1. Al₂SnO₅ [Cmcm, no. 63]: r²SCAN unit cell volume (Z = 4) 350.1 Å³, volume per atom 10.94 Å³
2. La5In3 [I4/mcm]: PET-OMat-S (machine-learned potential) unit cell volume (Z = 4) 1037 Å³
3. ZrAu₃S₄ [P-43m, no. 215]: LDA unit cell volume 196.6 Å³, number of atoms in the cell 8
4. CsRbH4As2 [Pm]: MACE-MPA-0+D3(BJ) (machine-learned potential) unit cell volume 191.7 Å³, number of formula units Z 1, volume per atom 23.96 Å³
5. PtCl₃I [C2/m, no. 12]: PET-OMAD-S+D3(BJ) (machine-learned potential) unit cell volume (Z = 4) 457.5 Å³, volume per atom 22.87 Å³
6. Hg₂SeTe [R3m, no. 160]: SevenNet-l3i5 (machine-learned potential) unit cell volume (hexagonal axes) 407.5 Å³, number of atoms in the cell 12
7. GeScInTe₄ [R3m, no. 160]: rev-vdW-DF2 unit cell volume (hexagonal axes, Z = 3) 623.4 Å³, volume per atom 29.68 Å³
8. Na₂MgGeS₄ [I-42m, no. 121]: LDA unit cell volume (Z = 2) 306.8 Å³, volume per atom 19.17 Å³
9. Sc₂S₃ [C2/m, no. 12]: r²SCAN unit cell volume (20 atoms) 427.2 Å³
10. NbW₂Si₆ [C222, no. 21]: PET-MAD-S 1.6 (machine-learned potential) unit cell volume (Z = 2) 245.2 Å³
11. Tl3In2Cl2Br3 [Cm]: r²SCAN unit cell volume 705.2 Å³, number of atoms in the cell 20
12. Ca2Fe7Ge5 [I4/mmm]: PBEsol unit cell volume (Z = 2) 407.4 Å³
13. HgCdSeTe [Pmm2, no. 25]: PBEsol+D3(BJ) unit cell volume (4 atoms) 121.8 Å³, volume per atom 30.44 Å³
14. Na₂TlScCl₆ [P4/mmm, no. 123]: PBEsol unit cell volume (Z = 1) 315.8 Å³
15. ZrLiSiAs [P4/nmm, no. 129]: PBEsol unit cell volume 130.2 Å³, number of atoms in the cell 8, volume per atom 16.28 Å³
16. BaLaTiNbO₆ [Fdd2, no. 43]: PBEsol unit cell volume 2045 Å³, number of atoms in the cell 160
17. MgCuTe₂ [Amm2, no. 38]: PET-MAD-S 1.6 (machine-learned potential) unit cell volume (8 atoms) 203.3 Å³
18. ErMo₃ [P4/nmm, no. 129]: r²SCAN unit cell volume (Z = 20) 1499 Å³
19. NdSc₇Hf₈N₁₆ [R-3m, no. 166]: r²SCAN unit cell volume (hexagonal axes, Z = 3) 1134 Å³, volume per atom 11.81 Å³
20. Ru₂Al₃ [I4/mmm, no. 139]: r2SCAN-L unit cell volume 135.8 Å³, number of formula units Z 2, volume per atom 13.58 Å³
21. RbNbWO₆ [Imma, no. 74]: r2SCAN+rVV10 unit cell volume 552.2 Å³, number of atoms in the cell 36
22. ZrTiMnPd [P4mm]: SevenNet-l3i5 (machine-learned potential) unit cell volume (Z = 1) 65.48 Å³
23. Li₃Ga(BO₃)₂ [P-1, no. 2]: r²SCAN unit cell volume (Z = 2) 232.6 Å³
24. P₄ON₆ [Pnnm, no. 58]: HSE06 unit cell volume 286.4 Å³, number of formula units Z 2
25. Y₄SnTe₄ [C2/m, no. 12]: r2SCAN+rVV10 unit cell volume (Z = 2) 585.5 Å³, volume per atom 32.53 Å³
26. Ce₂O₂Te [I4/mmm, no. 139]: r²SCAN unit cell volume (10 atoms) 215.8 Å³
27. Li₂Sc₃Pt₃ [P6₃/mcm, no. 193]: r²SCAN unit cell volume (16 atoms) 285.4 Å³, volume per atom 17.84 Å³
28. ZrTi5N8 [Cmmm]: GFN1-xTB (tight binding) unit cell volume 269.7 Å³, number of atoms in the cell 28, volume per atom 9.633 Å³
29. Lu [R-3m, no. 166]: r²SCAN unit cell volume (hexagonal axes) 261.4 Å³, number of atoms in the cell 9
30. ScPdCuGe2 [I-4m2]: HSE06 unit cell volume (Z = 2) 164.9 Å³
31. A15 Nb₃Pb: r²SCAN unit cell volume 153.4 Å³, number of atoms in the cell 8, volume per atom 19.17 Å³
32. In₆As₅N [P31m, no. 157]: r²SCAN unit cell volume (12 atoms) 310.0 Å³